When the nickel cobalt iron selenide NiCo₂FeSe₆ (R3) is calculated with DFT (r2SCAN), the site-averaged Fe spin moment (incl. induced contributions) is 2.26 μB.

We ran DFT (r2SCAN) on Mg2PtZn6 (P-3m1) and found that its hyperbolic bandwidth is 0.00 eV and its avg. Im ε_inter for λ from 800 to 2500 nm is 65.